Computed values

When Pd4TiHf2As4 (Pm, no. 6) is calculated with r²SCAN, the N(EF) with SOC is 0.09 per eV per atom.
We ran r2SCAN+rVV10 on FeSe2 (Cmce, no. 64) and found that its principal component of the electric field gradient at the iron site is 7.39 ×10²¹ V/m², its η of the EFG at Fe is 0.14, its principal component of the electric field gradient at the selenium site is 6.04 ×10²¹ V/m² and its η of the EFG at Se is 0.89.
We ran r²SCAN on Pt9Pd2Mn (P4/mmm, no. 123) and found that its N(EF) with SOC is 1.30 per eV per atom.
When MnTaSi4 (P4/mmm, no. 123) is calculated with r²SCAN, the shear modulus G is 144 GPa and the E-modulus is 336 GPa.